{"formula": "rhombohedral Zr2V3W", "sg": "R-3m", "xc": "r²SCAN", "saturation magnetisation μ_0M_s [T]": 0.041, "spin polarization at EF [%]": -1}
{"formula": "monoclinic Ce8MnS17", "sg": "C2/m", "xc": "r²SCAN", "saturation magnetisation μ_0M_s [T]": 0.099, "spin polarization at EF [%]": 100}
{"formula": "rhombohedral Hf3TaFe8", "sg": "R3m", "xc": "r²SCAN", "saturation magnetisation μ_0M_s [T]": 1.01, "spin polarization at EF [%]": -7}
{"formula": "orthorhombic Tl2Pu2Br7", "sg": "Cmmm", "xc": "r2SCAN+rVV10", "saturation magnetisation μ_0M_s [T]": 0.34, "spin polarization at EF [%]": 100}
{"formula": "tetragonal MnNi6Zn", "sg": "P4/mmm", "xc": "r²SCAN", "saturation magnetisation μ_0M_s [T]": 0.88, "spin polarization at EF [%]": -40}
{"formula": "triclinic Mn3O5F", "sg": "P-1", "xc": "r2SCAN+U", "saturation magnetisation μ_0M_s [T]": 1.32, "spin polarization at EF [%]": 100}
{"formula": "orthorhombic Ba6RhPd2", "sg": "Pnnm", "xc": "r²SCAN", "saturation magnetisation μ_0M_s [T]": 0.009, "spin polarization at EF [%]": -13}
{"formula": "hexagonal YbNi5", "sg": "P6/mmm", "xc": "r²SCAN", "saturation magnetisation μ_0M_s [T]": 0.41, "spin polarization at EF [%]": -79, "experiment": "saturation moment per atom 0.6 μB (CaCu5 type, along c, saturation moment per rare earth ion, Ni non-magnetic)"}